We ran DFT (PBEsol) on CsCl-type HgMn (Pm-3m) and found that its unit-cell volume (2 atoms) is 33.87 Å³ and its volume per atom is 16.94 Å³.